PaS₂Cl (No. 63)
functional: r²SCAN+rVV10 shifted to the HSE06 gap
refractive index at long wavelengths: 3.00
electronic permittivity: 8.98
refractive index at 589 nm: 3.32
birefringence at long wavelengths: 0.858
birefringence at 589 nm: 0.857
onset of direct absorption at 1 per μm: 1.37 eV

CsK₂AsO₄ (No. 121)
functional: PBEsol
shear modulus (Hill average): 9.90 GPa
Young's modulus (Hill average): 27.10 GPa
elastic constant C11: 70.75 GPa
elastic constant C12: 18.00 GPa
elastic constant C13: 26.78 GPa